{"formula": "YHfF7", "sg": "P21", "case": "holes", "xc": "HSE06 + spin-orbit coupling", "remark": "The holes are so heavy that they may hop rather than move in bands, which the calculation assumes", "maximum S²σ/τ at 300 K [×10¹⁰ W/(m K² s)]": 3.5, "maximum S²σ/τ at 600 K [×10¹⁰ W/(m K² s)]": 3.3, "maximum S²σ/τ at 900 K [×10¹⁰ W/(m K² s)]": 3.9}
{"formula": "monoclinic strontium chromate", "case": "hole carriers", "xc": "HSE06 + spin-orbit coupling", "remark": "The holes are so heavy that they may hop rather than move in bands, which the calculation assumes", "maximum S²σ/τ at 300 K [×10¹⁰ W/(m K² s)]": 7.1, "maximum S²σ/τ at 600 K [×10¹⁰ W/(m K² s)]": 9.0, "maximum S²σ/τ at 900 K [×10¹⁰ W/(m K² s)]": 9.4}
{"formula": "BaSr2O3", "sg": "P-3m1, no. 164", "case": "n-type carriers", "xc": "HSE06 + spin-orbit coupling", "maximum S²σ/τ at 300 K [×10¹⁰ W/(m K² s)]": 11, "maximum S²σ/τ at 600 K [×10¹⁰ W/(m K² s)]": 30, "maximum S²σ/τ at 900 K [×10¹⁰ W/(m K² s)]": 51}
{"formula": "podlesnoite (BaCa2(CO3)2F2)", "case": "n-type carriers", "xc": "r²SCAN + spin-orbit coupling", "maximum S²σ/τ at 300 K [×10¹⁰ W/(m K² s)]": 7.9, "maximum S²σ/τ at 600 K [×10¹⁰ W/(m K² s)]": 16, "maximum S²σ/τ at 900 K [×10¹⁰ W/(m K² s)]": 23}
{"formula": "ordered Sn0.8Ge0.2Te", "sg": "I4, no. 79", "case": "n-type carriers", "xc": "r²SCAN + spin-orbit coupling", "remark": "The undoped crystal's own electrons and holes change the coefficient by 10 μV/K or more up to 10¹⁹ per cm³ at 600 K and up to 10²⁰ at 900 K, and the second set's often at heavier doping and lower temperature too. Those values, of which some even have their sign reversed, hang on the gap, and on giving electrons and holes the same relaxation time. r2SCAN usually makes a gap too narrow. HSE06 gives these bands a gap of 0.35 eV", "maximum PF/τ at 300 K with a Seebeck coefficient of at least 100 μV/K in magnitude [×10¹⁰ W/(m K² s)]": 11}
{"formula": "PtGeSe", "sg": "Pca21, no. 29", "case": "n-type carriers", "xc": "HSE06 + spin-orbit coupling", "maximum PF/τ at 300 K with a Seebeck coefficient of at least 100 μV/K in magnitude [×10¹⁰ W/(m K² s)]": 6.7, "maximum PF/τ at 600 K with a Seebeck coefficient of at least 100 μV/K in magnitude [×10¹⁰ W/(m K² s)]": 20, "maximum PF/τ at 900 K with a Seebeck coefficient of at least 100 μV/K in magnitude [×10¹⁰ W/(m K² s)]": 44}
{"formula": "ScNb3(PO4)6", "sg": "R3, no. 146", "case": "hole carriers", "xc": "HSE06 + spin-orbit coupling", "remark": "The holes are so heavy that they may hop rather than move in bands, which the calculation assumes", "maximum S²σ/τ at 300 K [×10¹⁰ W/(m K² s)]": 7.9, "maximum S²σ/τ at 600 K [×10¹⁰ W/(m K² s)]": 7.6, "maximum S²σ/τ at 900 K [×10¹⁰ W/(m K² s)]": 7.0}
{"formula": "6H-rubidium magnesium hydride", "case": "n-type carriers", "xc": "HSE06 + spin-orbit coupling", "maximum S²σ/τ at 300 K [×10¹⁰ W/(m K² s)]": 2.6, "maximum S²σ/τ at 600 K [×10¹⁰ W/(m K² s)]": 7.3, "maximum S²σ/τ at 900 K [×10¹⁰ W/(m K² s)]": 13}